Calculated properties

ZrRe2Si2 (I4/mmm) | PBE | volume of the unit cell (Z = 2): 163.2 Å³
4H(a)-tantalum diselenide | rev-vdW-DF2 | cell volume: 263.3 Å³ | number of atoms in the cell: 12
bixbyite-type thulium sesquisulfide | r2SCAN+D4 | unit cell volume (80 atoms): 1930 Å³
YScSe2 (R3m) | r2SCAN+SOC | volume of the conventional unit cell (hexagonal axes, Z = 3): 267.5 Å³
BiTe2 (P-3m1) | rev-vdW-DF2 | unit cell volume: 101.0 Å³ | number of formula units Z: 1
Rb2FCl (R-3m) | r²SCAN | conventional cell volume (hexagonal axes): 341.6 Å³ | number of atoms in the cell: 12 | volume per atom: 28.46 Å³
Au6ZnGa (Pmmm) | PET-OMat-S (machine-learned potential) (remark: doubtful: it relaxed to a cell whose proportions differ from the given one's by over 8%) | unit cell volume (8 atoms): 138.5 Å³ | volume per atom: 17.31 Å³
potassium hexafluorotitanate(IV) (K2TiF6) (P-3m1) | PBEsol | unit cell volume: 131.1 Å³ | number of atoms in the cell: 9
TaTiWMo (F-43m) | TM | unit cell volume: 259.6 Å³ | number of atoms in the cell: 16 | volume per atom: 16.22 Å³
cubic potassium hexabromostannate (Fm-3m) | PBEsol | unit cell volume (36 atoms): 1166 Å³ | volume per atom: 32.38 Å³
hexagonal La2O3 (P-3m1) | r2SCAN+D3(BJ)-ATM | unit cell volume: 81.52 Å³ | number of atoms in the cell: 5 | volume per atom: 16.30 Å³
Zr2Ag (I4/mmm) | PET-OMat-S (machine-learned potential) | unit-cell volume (Z = 2): 129.1 Å³ | volume per atom: 21.51 Å³
Ti6Al2C (Fm-3m) | PBEsol | unit cell volume (36 atoms): 543.4 Å³
Rb4SeS4 (P-43m) | MACE-MPA-0 (machine-learned potential) | unit-cell volume (Z = 1): 322.6 Å³
AcCo2P2 (I4/mmm) | r²SCAN | unit cell volume (10 atoms): 169.1 Å³ | volume per atom: 16.91 Å³
ScAl3 (R-3m) | LDA | cell volume (hexagonal axes, Z = 9): 591.2 Å³